compound & space group & theory & volume [Å³ per atom] \\
\hline
LiAgCdSiSe$_{3}$Te & P1, No. 1 & PBEsol & 25.4 \\
La8Co3 & R-3 & r2SCAN & 30.6 \\
CsRbSi2H4 & P1 & r2SCAN & 25.5 \\
CsBiZnTe$_{3}$ & Cmcm, No. 63 & r2SCAN+rVV10 & 36.3 \\